First-principles data

| Compound | Space group | Functional | Splitting of the top two valence bands [eV] |
|---|---|---|---|
| SnCdCs₂ | No. 63 | DFT (r2SCAN) | 0.44 |